DFT results

[MACE-MPA-0 (machine-learned potential)] tantalum oxide (Ta2O5) (space group I4/mmm): volume of the unit cell (14 atoms) = 265.5 Å³
[SevenNet-l3i5+D3(BJ) (machine-learned potential)] HfRhP (space group F-43m): unit cell volume (12 atoms) = 204.6 Å³
[DFT (r2SCAN)] Pb3Hg3SeTeS4 (space group Cm): volume of the unit cell = 710.5 Å³, number of atoms in the cell = 24, volume per atom = 29.61 Å³
[PBE+U] scandium chromium vanadium oxide (ScCrV2O8) (space group C2/m): conventional cell volume (Z = 2) = 310.1 Å³, volume per atom = 12.92 Å³
[MACE-MPA-0 (machine-learned potential)] ScAlGeO (space group R-3m) (remark: doubtful: it relaxed to a cell whose proportions differ from the given one's by over 8%): unit cell volume (hexagonal axes, Z = 6) = 396.8 Å³
[hybrid DFT (HSE06)] NiPt intermetallic (space group R-3m): volume of the conventional unit cell (hexagonal axes, Z = 3) = 81.52 Å³
[DFT (PBE)] KTlF4 (space group I4/mcm): cell volume V (24 atoms) = 398.2 Å³
[PET-OMat-S (machine-learned potential)] rock-salt SnS (space group Fm-3m): unit cell volume = 200.0 Å³, number of atoms in the cell = 8, volume per atom = 25.01 Å³
[DFT (PBEsol)] magnesium zinc selenide (MgZnSe2) (space group P-4m2): unit-cell volume (4 atoms) = 96.96 Å³
[DFT (r2SCAN)] Ge2Si2C (space group Imm2): conventional cell volume (20 atoms) = 339.4 Å³
[DFT (PBEsol)] Ba4PN (space group P2/m): unit cell volume (6 atoms) = 241.5 Å³
[r2SCAN+rVV10] chromium niobium fluoride (CrNbF6) (space group R-3): unit cell volume (hexagonal axes, 24 atoms) = 303.6 Å³
[DFT (PBEsol)] cesium strontium phosphide (CsSrP) (space group R-3m): cell volume (hexagonal axes) = 691.0 Å³, number of atoms in the cell = 18, volume per atom = 38.39 Å³
[DFT (r2SCAN)] gallium hafnium molybdenum oxide (Ga2HfMoO8) (space group Cm): volume of the conventional unit cell (24 atoms) = 303.0 Å³, volume per atom = 12.62 Å³
[DFT (r2SCAN)] CrRu (space group Pmma): conventional cell volume = 52.88 Å³, number of formula units Z = 2
[PET-OMat-S (machine-learned potential)] InGaAl2N4 (space group I-42m): volume of the unit cell (16 atoms) = 193.8 Å³